First-principles data

DFT (PBEsol) gives PtAgSn6 in R-3 a formation energy of -0.12 eV per atom.
DFT (r2SCAN) predicts that the (0001) surface of hexagonal Ti₃Al in No. 194 (outermost layer Ti₃Al, subsurface Ti₃Al) has a tensile surface stress averaged over directions of 1.1 N/m.
DFT (r2SCAN) gives rhombohedral LaVAl₂ in No. 166 a volume of 21.1 Å³ per atom.
DFT (PBEsol) gives rhombohedral MnPd₂Al₄ in No. 166 a density of states within about 0.2 eV of the Fermi level of 0.621 states/eV per atom, a spin polarisation near the Fermi level of -65.54 %, a largest spin moment on one atom of 1.991 μB and an orbital moment of the most magnetic element of 0.042 μB.